PBEsol predicts that Cs8SeSTe2 [P2/m, no. 10] has a volume of the unit cell of 610.9 Å³ and a number of formula units Z of 1.